Calculated properties

According to rev-vdW-DF2, hexagonal tungsten rhenium sulfide (WReS4) [P-6m2] has a unit cell volume (6 atoms) of 106.5 Å³.
According to DFT (PBEsol), orthorhombic V-Al-Zn compound V2AlZn5 [C222] has a unit cell volume of 226.6 Å³ and a number of atoms in the cell of 16.